Computed values

Formula, Space group, System, measured, Theory, Remark, Result
Sr4LaFe4CrO15, Cm, -, -, r2SCAN+U, -, occupation n_5d per La atom 1.1; La 5d-band center vs. VBM (occupied states) -2.90 eV; occupation n_4f per La atom 0.2; La 4f-band center vs. VBM (occupied states) -1.95 eV; occupation n_3d per Fe atom 5.6; Fe 3d-band center vs. VBM (occupied states) -5.65 eV
TiCuSi, Pnma, -, -, DFT (r2SCAN), -, unscreened plasma frequency 2.7 eV; rms Fermi velocity 0.25 ×10⁶ m/s; ħω_ln 24 meV; Allen–Dynes root-mean-square phonon frequency ω2 28 meV; electron-phonon coupling constant λ times mean square phonon energy 220 meV²; phonon energy at which the cumulative electron-phonon coupling λ(ω) reaches half its total 25 meV
MgAg₂Au₈ intermetallic, "C2/m, no. 12", -, -, DFT (r2SCAN), -, EFG tensor eigenvalue Vzz for Mg -0.07 ×10²¹ V/m²; asymmetry parameter η of the Mg EFG tensor 0.39; modulus of the magnesium nuclear quadrupole coupling e²Qq/h 0.317 MHz; highest NQR transition frequency for Mg 0.093 MHz; EFG tensor eigenvalue Vzz for Ag -1.06 ×10²¹ V/m²; asymmetry parameter η of the Ag EFG tensor 0.63
Ba₄GeP₄, "P4̄3n, no. 218", -, -, r2SCAN+rVV10 and r2SCAN, -, mean longitudinal optical phonon energy 28 meV
TiCoP, Pnma, "(100) surface, ending in Ti over Co", -, DFT (r2SCAN), -, directionally averaged tensile surface stress -1.1 N/m
Ba2ZrRuO6, Fm-3m, -, -, DFT (r2SCAN), -, shear modulus 91.3 GPa; Young's modulus (Y) 233 GPa; transverse contraction ratio 0.28; ρ 6.79 g/cm^3; K 173 GPa; Ranganathan–Ostoja-Starzewski anisotropy index 0.12
Cu2CdSiTe2S2, Fmm2, "S on Te's site, in the growth that favours it most", -, r2SCAN with HSE06 band edges, -, formation energy with the Fermi level at midgap 0.01 eV
MoAl₂Cu intermetallic, "Pmmm, no. 47", -, -, PET-OMat-S (machine-learned potential), -, lowest ω_opt(Γ) (< 0 if imaginary) 99.94 cm⁻¹
iron germanide Fe₂Ge₃, "P4̄c2, no. 116", -, -, RPBE, -, m_spin(Fe) 0.83 μ_B
SnSiN₂, "Ima2, no. 46", -, -, DFT-PBEsol, -, static dielectric constant 30.5
DyPtP, P-6m2, -, -, DFT (r2SCAN), -, ΔEf -1.53 eV/atom
terbium silver chromium oxide TbAgCr₂O₈, "I4̄m2, no. 119", -, -, DFT (r2SCAN), -, electron density-of-states effective mass 1.5 m_e; effective density of states at the conduction band edge at 300 K 4.8e+19 cm^-3; energy offset of the second conduction band from the first 0.16 eV; mh* 3.8 m_e; hole DOS mass mdh 3.1 m_e; valence band effective density of states Nv at 300 K 1.4e+20 cm^-3
melt-quenched amorphous Y₁₄.₆Si₁₂.₄Al₁₀.₅O₆₂.₅, -, -, -, r2SCAN+rVV10, a learned potential made the glass, "constant-volume specific heat (harmonic approximation, 500 K) 0.718 J g⁻¹ K⁻¹; constant-volume specific heat (harmonic approximation, 600 K) 0.752 J g⁻¹ K⁻¹"
Ni₅RuPt₅Cu intermetallic, "Pmmm, no. 47", -, -, DFT (r2SCAN), -, ΔEf -0.07 eV/atom
aluminum(III) oxide (Al₂O₃), "Cmc2₁, no. 36", -, "Al2O3 (hR10, R-3c): band gap 8.7 eV (ceramic, >99% purity); Al2O3 (α, R-3c): band gap 8.7 eV (single crystal)", hybrid DFT (HSE06), -, calculated minimum direct band gap 6.06 eV; calculated Eg (with SOC) 6.05 eV
lithium barium silver phosphide LiBa₂AgP₂, "P6̄m2, no. 187", -, -, r2SCAN+rVV10, -, average volume per atom 25.5 Å3/atom
TaWGe₂Si₂, "P4/mmm, no. 123", "(110) surface, 11.6 Å film", -, hybrid DFT (HSE06), doubtful, electronic density of states near the Fermi level (within about 0.2 eV) 0.447 states/eV per atom
holmium iron antimonide Ho₆FeSb₂, "P6̄2m, no. 189", -, -, r2SCAN+rVV10, -, plasma frequency 2.05 eV; r.m.s. Fermi speed 2.30 ×10⁵ m/s; product of resistivity and mean free path 29.7 ×10⁻¹⁶ Ω m²; lowest Drude plasma frequency 1.87 eV; maximum plasma energy ħω_p 2.36 eV; product of bulk resistivity and mean free path (ρ0λ) along the optimal axis 22.6 ×10⁻¹⁶ Ω m²
Rb₂CuCl₄·2H₂O, "P4₂/mnm, no. 136", -, -, r2SCAN+U, -, Bader volume averaged over Rb sites 26.7 Å³; Bader volume averaged over Cu sites 10.9 Å³; Bader volume averaged over O sites 17.4 Å³; Bader volume averaged over H sites 1.9 Å³; Bader volume averaged over Cl sites 31.5 Å³
yttrium tin antimonide Y₄SnSb₂, "I4̄2d, no. 122", -, -, r2SCAN+rVV10, -, worst-axis ρ0λ 46.4 ×10⁻¹⁶ Ω m²; current spin polarization 97 %
CmHCl₂, "R3m, no. 160", -, -, r2SCAN+rVV10, -, largest spin magnetic moment in an atom-centered sphere 6.25 μ_B
C₁₂H₁₆Cl₂O₃S, "P1̄, no. 2", -, -, r2SCAN+rVV10, -, occupation n_3p per S atom 1.4; S 3p-band center vs. VBM (occupied states) -6.65 eV; occupation n_3p per Cl atom 5.1; Cl 3p-band center vs. VBM (occupied states) -2.02 eV
Mg₂NbPd₃ intermetallic, "P4/mmm, no. 123", -, -, DFT (r2SCAN), -, imaginary part of the dielectric constant due to interband transitions at 0.5 eV 69; imaginary part of the dielectric constant due to interband transitions at 0.75 eV 53; imaginary part of the dielectric constant due to interband transitions at 1 eV 41; imaginary part of the dielectric constant due to interband transitions at 1.25 eV 30; imaginary part of the dielectric constant due to interband transitions at 1.5 eV 27; imaginary part of the dielectric constant due to interband transitions at 2 eV 15
cubic perovskite barium zirconium oxide, -, "Vac_O×, O-rich", -, DFT (r2SCAN), -, formation energy E_f 7.01 eV